Computed values

[PBE] LaRh2Ga3 in Cmmm, orthorhombic: magnetization M = 0.0 μB per atom
[r2SCAN+rVV10] germanium diphosphide (GeP2) in Pmc2_1, orthorhombic: magnetization M = 0.0 μB per atom
[r2SCAN] calcium perrhenate (CaRe2O8) in C2/m, monoclinic: magnetization M = 0.0 μB per atom
[r2SCAN] Sr3In11 in Immm, orthorhombic: magnetization M = 0.0 μB per atom
[LDA] dipotassium tetratungstate (K2W4O13) in P6, hexagonal: magnetization M = 0.0 μB per atom
[PBEsol] MoCoP2 in P63/mmc: magnetization M = 0.0 μB per atom
[r2SCAN] Li2BiSbO6 in C2, monoclinic: magnetization M = 0.0 μB per atom
[rev-vdW-DF2] Ba3Au2O4Br2 in I4/mmm, tetragonal: magnetization M = 0.0 μB per atom
[r2SCAN+rVV10] SrAlSiN3 in Cc: magnetization M = 0.0 μB per atom
[r2SCAN] Cs2AgLuCl6 in Fm-3m, cubic: magnetization M = 0.0 μB per atom
[PBE] SmPt2Si2 in I4/mmm (remark: 4f moments left out): magnetization M = 0.0 μB per atom
[r2SCAN+U] V4O7F6 in R3, rhombohedral: magnetization M = 0.0 μB per atom
[r2SCAN+rVV10] Na2AgTaSe4 in P-42m, tetragonal: magnetization M = 0.0 μB per atom
[r2SCAN] NaSc2CF2 in P-3m1, trigonal: magnetization M = 0.0 μB per atom
[HSE06+D3] InSeBr in Pmmn: magnetization M = 0.0 μB per atom
[r2SCAN+rVV10] Rh2SnTe2 in P6_3/mmc, hexagonal: magnetization M = 0.0 μB per atom
[r2SCAN+rVV10] CsLiGa2Br6 in R3, rhombohedral: magnetization M = 0.0 μB per atom
[PBE] strontium aluminum tantalate (Sr2AlTaO6) in I4/m, tetragonal: magnetization M = 0.0 μB per atom
[r2SCAN] KAg4F4 in I4/m: magnetization M = 0.0 μB per atom
[PBE] FeIr3Ga2 in P-3m1, trigonal: magnetization M = 0.7 μB per atom
[r2SCAN] Rb2CuSbSe4 in P2_1/m, monoclinic: magnetization M = 0.0 μB per atom
[r2SCAN] ZnBe4O5 in Cmc2_1, orthorhombic: magnetization M = 0.0 μB per atom
[SCAN] TiPt2 in Cmmm, on the lattice of TiAl2: magnetization M = 0.2 μB per atom
[r2SCAN+U] MnSn2O6 in P-421m: magnetization M = 0.0 μB per atom